PBEsol+DMFT at 600 K with a fixed double counting, paramagnetic gives TiCrAs [P-62m] (double counting: fixed, bands: pbesol, kelvin: 600) a band gap of the paramagnetic state from DMFT of 0.0 eV, a DMFT mass renormalization of 2.47, a γ_DMFT per f.u. of 16.1 mJ/(mol K²), a long-time μ_loc (DMFT) of 1.48 μB and a DMFT local moment μ_loc (instantaneous) of 2.51 μB. PBEsol+DMFT at 600 K with a fixed double counting, paramagnetic gives orthorhombic Ti3W2MoB4 [Amm2] (double counting: fixed, bands: pbesol, kelvin: 600) a band gap of the paramagnetic state from DMFT of 0.0 eV, a DMFT mass renormalization of 1.06, a γ_DMFT per f.u. of 6.7 mJ/(mol K²), a long-time μ_loc (DMFT) of 0.06 μB and a DMFT local moment μ_loc (instantaneous) of 1.717 μB. r2SCAN+DMFT at 600 K with a fixed double counting, paramagnetic predicts that tetragonal MnIr4 [I4/m] has a band gap of the paramagnetic state from DMFT of 0.0 eV and a largest DMFT instantaneous on-site magnetic moment (z component) of 2.84 μB. PBEsol+DMFT at 600 K with a fixed double counting, paramagnetic predicts that tetragonal Co2Rh4Be3Al2 [I4/mmm] (double counting: fixed, bands: pbesol, kelvin: 600) has a band gap of the paramagnetic state from DMFT of 0.0 eV, a DMFT mass renormalization of 1.96, a γ_DMFT per f.u. of 57.0 mJ/(mol K²), a largest long-lived local moment along one axis in paramagnetic DMFT of 0.68 μB and a largest DMFT instantaneous on-site magnetic moment (z component) of 1.52 μB. Experimentally, NbCo2 (MgCu2 type, Fd-3m) has a band gap of 0 eV (a metal, no gap). r2SCAN+DMFT at 600 K with a fixed double counting, paramagnetic predicts that tetragonal NbCo2 [I4/mmm] (double counting: fixed, bands: r2scan, kelvin: 600) has a band gap of the paramagnetic state from DMFT of 0.0 eV, a largest long-lived local moment along one axis in paramagnetic DMFT of 0.65 μB and a largest DMFT instantaneous on-site magnetic moment (z component) of 1.72 μB. PBEsol+DMFT at 600 K with a fixed double counting, paramagnetic predicts that hexagonal TiCuSn [P6_3mc] has a band gap of the paramagnetic state from DMFT of 0.0 eV, a DMFT mass renormalization of 1.28, a γ_DMFT per f.u. of 5.8 mJ/(mol K²), a largest DMFT instantaneous on-site magnetic moment (z component) of 1.72 μB and a largest long-lived local moment along one axis in paramagnetic DMFT of 0.27 μB. PBEsol+DMFT at 600 K with a fixed double counting, paramagnetic predicts that tetragonal Co7Al6 [I4/mmm] (double counting: fixed, bands: pbesol, kelvin: 600) has a band gap of the paramagnetic state from DMFT of 0.0 eV, a DMFT mass renormalization of 1.97, a γ_DMFT per f.u. of 47.1 mJ/(mol K²), a largest long-lived local moment along one axis in paramagnetic DMFT of 0.64 μB and a largest DMFT instantaneous on-site magnetic moment (z component) of 1.49 μB. PBEsol+DMFT at 600 K with a fixed double counting, paramagnetic predicts that monoclinic MnFeB2 [P2_1/m] (double counting: fixed, bands: pbesol, kelvin: 600) has a band gap of the paramagnetic state from DMFT of 0.0 eV, a DMFT mass renormalization of 2.80, a γ_DMFT per f.u. of 40.3 mJ/(mol K²), a long-time μ_loc (DMFT) of 1.32 μB and a largest DMFT instantaneous on-site magnetic moment (z component) of 2.27 μB.